DFT results

- Mg2 S1 Se2 Zn1 (space group Cmc2_1, orthorhombic), point defect F_Se: r2SCAN with HSE06 band edges spectral width of the emission at room temperature (h⁺ capture, initial q = 0) 0.60 eV